Zr$_2$NiAl$_5$ (space group Pbam, orthorhombic) by DFT (r2SCAN) => mean Bader charge on zirconium atoms 0.92 e, mean Bader charge on nickel atoms -1.24 e, mean Bader charge on aluminum atoms -0.12 e
ScRhF$_6$ (space group R$\bar{3}$, rhombohedral), Rh$_\text{i}$ center by r²SCAN with HSE06 band edges => ZPL for capture of a valence-band hole (initial charge state 0) 2.65 eV, d$_{FC}$ (hole capture, initial charge state 0) 1.30 eV, mean phonon energy ħω for hole capture at q = 0 38 meV, classical barrier ΔE$_b$ for non-radiative hole capture in the 0 charge state 0.35 eV, PL peak position for radiative hole capture by the 0 charge state 1.34 eV, PL FWHM (300 K, hole capture, initial charge 0) 0.66 eV
BaCaZnP$_2$ (space group Cmc2$_1$, orthorhombic), Va$_\text{Zn}$ center by r²SCAN+rVV10 with HSE06 band edges (remark: further charges may be stable) => trap level E$_t$ − E$_v$ (+4/−2) 0.14 eV, trap depth E$_c$ − E$_t$ (+4/−2) 1.05 eV
Y$_2$CuP$_2$O (space group C2/m, monoclinic), at 300 K by DFT (r2SCAN) => phonon frequency below which 50% of the heat is carried for a grain size of 100 nm 66 cm⁻¹, phonon frequency below which 90% of the heat is carried for a grain size of 100 nm 227 cm⁻¹
La$_2$I$_5$Cl (space group Pm, monoclinic) by r²SCAN+rVV10 => energy offset between the first and second valence bands 0.08 eV
C6H4CuN2O10 (space group C2/c) by hybrid DFT (HSE06) => calculated band gap 2.97 eV
LaCrPuO6 (space group P-31c) by DFT (r2SCAN) => m$_h$* (ab plane) 4.9 mₑ, c-axis hole effective mass 4.0 mₑ
La$_4$RuRh (space group C2/c, monoclinic) by DFT (r2SCAN) => La 5d PDOS at E$_F$ (states/eV/La atom) 0.88, La 4f PDOS at E$_F$ (states/eV/La atom) 0.082, Ru 4d PDOS at E$_F$ (states/eV/Ru atom) 0.24, Rh 4d PDOS at E$_F$ (states/eV/Rh atom) 0.14
(001)-oriented Ba$_4$Cu$_2$O$_7$ surface (space group P2$_1$/c, monoclinic), terminated by O over Ba, O and Cu, from the bulk band edges by hybrid DFT (HSE06) => surface EA 2.71 eV
C11H8N2OPbS (space group P-1) by r²SCAN+rVV10 => average Bader volume of N 17.0 Å3, average Bader volume of H 6.5 Å3, average Bader volume of Pb 25.9 Å3, average Bader volume of C 9.9 Å3, average Bader volume of O 14.7 Å3, average Bader volume of S 31.5 Å3
Mg3Ti4(PO4)6 (space group P-1) by r²SCAN+U => stiffness coefficient c$_{45}$ -2.7 GPa, stiffness coefficient c$_{46}$ -1.1 GPa, stiffness coefficient c$_{56}$ 1.9 GPa
Fe$_3$Zn$_4$ (space group P6$_3$/m, hexagonal) by DFT (r2SCAN) => Fe 3d orbital occupancy per atom 6.9, barycentre of the filled part of the Fe 3d band referenced to the Fermi energy -2.70 eV, Zn 3d orbital occupancy per atom 10, barycentre of the filled part of the Zn 3d band referenced to the Fermi energy -7.75 eV
C$_{16}$H$_{20}$MnN$_6$O$_8$ (space group P$\bar{1}$, triclinic) by r²SCAN+rVV10 => principal component of the electric field gradient at the manganese site -4.76 ×10²¹ V/m², Mn-site field-gradient asymmetry parameter 0.18, magnitude of the Mn quadrupole coupling constant 38.0 MHz, highest pure quadrupole resonance frequency of manganese 11.3 MHz
BaGeN$_2$ (space group I$\bar{4}$2d, tetragonal) by DFT (r2SCAN) => average Bader volume of Ba 22.7 Å3, average Bader volume of Ge 9.4 Å3, average Bader volume of N 15.5 Å3
HfCoC (space group P$\bar{6}$2m, hexagonal) by DFT (r2SCAN) => mean atomic volume 11.1 Å3/atom
Sr2VO4F (space group P21/c) by DFT (r2SCAN) => mass density 3.77 g cm⁻³, formation energy with respect to competing phases 70 meV/atom, cohesive energy 5.85 eV/atom
BaAgZnGa$_2$ (space group I$\bar{4}$m2, tetragonal) by DFT (r2SCAN) => Ba 5d PDOS at E$_F$ (states/eV/Ba atom) 0.77, Ag 4d PDOS at E$_F$ (states/eV/Ag atom) 0.069, Zn 3d PDOS at E$_F$ (states/eV/Zn atom) 0.011, Ga 4s PDOS at E$_F$ (states/eV/Ga atom) 0.054, Ga 4p PDOS at E$_F$ (states/eV/Ga atom) 0.72
MnNBr$_3$ (space group C2/m, monoclinic) by r²SCAN+U+rVV10 shifted to the HSE06 gap => direct absorption onset at α = 10 μm⁻¹ 1.93 eV, photovoltaic efficiency limit of a 0.5 μm film from direct optical transitions 29.0 %
Ru$_2$AlSi (space group P4/mmm, tetragonal) by DFT (r2SCAN) => d$_{NN}$(Ru–Al) 2.54 Å, d$_{NN}$(Ru–Si) 2.54 Å
CuInSiS4 (space group I-4) by hybrid DFT (HSE06) => calculated band gap 2.72 eV
NiPd$_2$Cu (space group Fm$\bar{3}$m, cubic) by DFT (r2SCAN) => mean atomic volume 13.1 Å3/atom
SrAu$_2$Si$_2$ (space group I4/mmm, tetragonal) by DFT (r2SCAN) => stiffness coefficient c$_{11}$ 156 GPa, stiffness coefficient c$_{12}$ 42.2 GPa, stiffness coefficient c$_{13}$ 77.1 GPa, stiffness coefficient c$_{33}$ 165 GPa, stiffness coefficient c$_{44}$ 56.0 GPa, stiffness coefficient c$_{66}$ 28.2 GPa
Cs$_2$PaSe$_3$ (space group Cmcm, orthorhombic) by r²SCAN+rVV10 => protactinium site moment 0.80 μ_B
IrP$_3$O$_9$ (space group P$\bar{1}$, triclinic) by DFT (r2SCAN) => rms displacement of O along the a axis at 298 K 0.106 Å, √⟨u_b²⟩ of O at 298 K 0.101 Å, root-mean-square displacement of oxygen along the c axis at 298 K 0.102 Å